Simulation summary

We ran r²SCAN on BaAc2H8 [Immm, orthorhombic] and found that its r²SCAN bandgap excluding SOC is 2.11 eV. When K6Pd3Br4Cl8 [Amm2, orthorhombic] is calculated with r²SCAN, the r²SCAN bandgap excluding SOC is 1.39 eV. When Rb2KTcO4 [I-4, tetragonal] is calculated with r²SCAN, the r²SCAN bandgap excluding SOC is 1.08 eV. We ran r²SCAN on RbTlAl2Cl8 [R-3, rhombohedral] and found that its r²SCAN bandgap excluding SOC is 5.32 eV. We ran r²SCAN on LiZn2F5 [Cmcm, orthorhombic] and found that its r²SCAN bandgap excluding SOC is 4.79 eV. When Sc3GaS6 [Cmc21, orthorhombic] is calculated with r²SCAN, the r²SCAN bandgap excluding SOC is 1.86 eV.